crystal  symmetry  case  functional  result
MgCdZn2O4  I-42m  holes  HSE06 + spin-orbit coupling  Seebeck coefficient at 600 K and a carrier concentration of 1e+18 cm⁻³ 760 μV K⁻¹; Seebeck coefficient at 600 K and a carrier concentration of 1e+19 cm⁻³ 562 μV K⁻¹; Seebeck coefficient at 600 K and a carrier concentration of 1e+20 cm⁻³ 368 μV K⁻¹; Seebeck coefficient at 600 K and a carrier concentration of 1e+21 cm⁻³ 195 μV K⁻¹
kyanite (Al2SiO5)  -  Si-on-Al antisite (SiAl), 2i position, fractional coordinates 0.04, 0.32, 0.3  r2SCAN with HSE06 band edges  no. of unpaired electrons for defect charge +1 0.00; no. of unpaired electrons for defect charge 0 1; no. of unpaired electrons for defect charge -1 0.00